Simulation summary

PdAuSn4 [P4/mmm], Sn-site In (InSn), 1 in 16 / DFT-r2SCAN / density of states within about 0.4 eV of the Fermi level 0.385 states/eV per atom
SrMnAsF (114) [P4/nmm], As-terminated, with Sr beneath, from the bulk band edges / DFT-HSE06 / surface electron affinity 2.13 eV
barium orthotitanate [P21/c] / DFT-PBEsol / formation energy -3.10 eV per atom; vs lab value: formation enthalpy -2243 kJ/mol (298 K)
WTeSe/PtSeTe van der Waals heterostructure / r2SCAN+rVV10 with HSE06 band edges (remark: this method failed a lab check: barrier for holes) / hole barrier from the lower sheet into the upper 0.523 eV
holmium orthovanadate [I41/a], ion: H, by: interstitial, directions: 3 / HSE06 (on a learned potential's structures, which DFT didn't relax again where its forces were small, with any size correction from that potential's own relaxations, and in HSE06's lattice) / migration barrier for interstitial H in all three directions, by HSE06 0.61 eV
CaAlPO [Pmc21] / DFT-r2SCAN (remark: elastically unstable) / elastic constant (C44) 42.1 GPa / elastic constant (C55) 27.6 GPa / elastic constant (C66) -13.9 GPa
Sc2RhSn6 [Cmmm] / DFT-r2SCAN / shear modulus 37.1 GPa / Young's modulus 95.4 GPa / Poisson ratio 0.29 / density 7.29 g/cm³ / hydrostatic bulk modulus 73.9 GPa / universal anisotropy index 0.40
cristobalite-type phosphorus oxynitride [I212121] / DFT-r2SCAN / highest polar longitudinal frequency 1466 cm-1
TaNiIrGa [I-4m2] / DFT-r2SCAN / bulk modulus 235 GPa
IrSn2 [Fm-3m] / DFT-HSE06 / lowest optical phonon at the zone centre (negative if imaginary) 148.0 cm⁻¹
CaNiO3 (11-20) [R-3c], 8.0 Å film / DFT-r2SCAN / work function 6.43 eV
BaCu2GeS4 [P3121] / r2SCAN with spin–orbit coupling / valence spin splitting 32 meV / valence spin splitting coefficient α 0.30 eV Å / conduction spin splitting 0.00 meV
PdCuAu [I4mm] / DFT-r2SCAN / unscreened plasma energy of free electrons 6.68 eV / least unscreened plasma energy over polarisations 6.63 eV / plasmonic quality −ε1/ε2 at 633 nm 0.58 / sunlight absorbed by an opaque piece 32 % / daylight through a 10 nm film 29 % / width of hyperbolic range 0.00 eV
molybdenum(VI) oxide [P63/m], O-site Cl (ClO), site 6h at 0.01 0.28 0.25 / r2SCAN with HSE06 band edges (remark: further charges may be stable) / zero phonon line (hole capture at charge 0) 2.80 eV / relaxation energy (hole capture at charge 0) 0.66 eV / mean phonon energy (hole capture at charge 0) 75 meV / lower bound on the Huang Rhys factor (hole capture at charge 0) 8.8 / classical barrier to nonradiative capture (hole capture at charge 0) 1.71 eV / emission peak if radiative (hole capture at charge 0) 2.13 eV
alpha-quartz silica [P3221], K at an interstitial site complexed with O-site C (K(i)–C(O)) / DFT-r2SCAN (remark: C_O–K_i(+2) may not be converged) / transition level above valence band (+2/+1) 0.69 eV
B6As [R-3m] / DFT-r2SCAN / formation energy -0.21 eV per atom
V7Ga3 [C2/m] / DFT-r2SCAN / elastic constant (C11) 230 GPa / elastic constant (C12) 119 GPa / elastic constant (C13) 83.9 GPa / elastic constant (C22) 259 GPa / elastic constant (C23) 51.7 GPa / elastic constant (C33) 271 GPa
Ca2Ag3F7 [Cmc21] / DFT-r2SCAN / electrons per atom (filled shells, Ag 4d) 9.9 / band centre from the valence band top (filled shells, Ag 4d) -1.04 eV / electrons per atom (filled shells, F 2p) 5.8 / band centre from the valence band top (filled shells, F 2p) -3.61 eV
CaRhAs [I41md] / DFT-r2SCAN / reflectance (450 nm) 50 % / reflectance (550 nm) 52 % / reflectance (633 nm) 51 % / reflectance (650 nm) 51 %
Y2RhIn [P4/mmm] / DFT-r2SCAN / mean Bader basin volume (Y) 16.4 Å³ / mean Bader basin volume (Rh) 27.6 Å³ / mean Bader basin volume (In) 33.1 Å³
BaGa2Se2S2 [Cccm] / r2SCAN+rVV10 / mean on site force constant (Ba) 64 N/m / mean on site force constant (Ga) 176 N/m / mean on site force constant (Se) 123 N/m / mean on site force constant (S) 125 N/m
Ca10Bi4O3 [I4/mmm] / r2SCAN+rVV10 / theoretical band gap with spin-orbit coupling 0.00 eV
Ca2Ni4Sb3As [P-4m2] / DFT-r2SCAN / interband ε2 (0.5 eV) 79 / interband ε2 (0.75 eV) 44 / interband ε2 (1 eV) 30 / interband ε2 (1.25 eV) 19 / interband ε2 (1.5 eV) 13 / interband ε2 (2 eV) 8.3
LiDyO2 [Pnma], at 300 K / DFT-r2SCAN / cubic forces at classical thermal displacements percent of harmonic 17 / four phonon percent of heat carrying phonons scattering 9 / tunnelling percent of conductivity 7
Sr3Au4Si2 [C2/m] / DFT-r2SCAN / absorption of a small sphere in water (400 to 700 nm) 32 μm²/μm³ / absorption of a small sphere in water (700 to 1350 nm) 4.9 μm²/μm³
CaV4O8 [C2/m] / r2SCAN+U / volume 12.7 Å³ per atom
LuAlNb2O8 [P1], Ti substituting for Nb (6-fold site), 1 in 6 / DFT-r2SCAN / substitution energy 1.75 eV
LiGdF4 [I41/a] / rev-vdW-DF2 / theoretical band gap 4.69 eV
ordered IrIn0.2Al0.8 [P4/mmm] / r2SCAN+rVV10 (remark: doubtful: it includes the strain energy of another functional's geometry) / formation energy -0.89 eV per atom
stannite Ag2CdSnS4, Cd-site In (InCd) / DFT-HSE06 / transition level above valence band (+1/0) 1.29 eV / transition level below conduction band (+1/0) 0.02 eV
Mn2FeRh2CoAl2 [P-4m2] / AM05 (remark: doubtful: it includes the strain energy of another functional's geometry) / formation energy -0.40 eV per atom
Bi5Cu2O12 [C2/m] / r2SCAN+U / resistivity times mean free path along worst axis 113 ×10⁻¹⁶ Ω m² / spin polarisation of current -100 %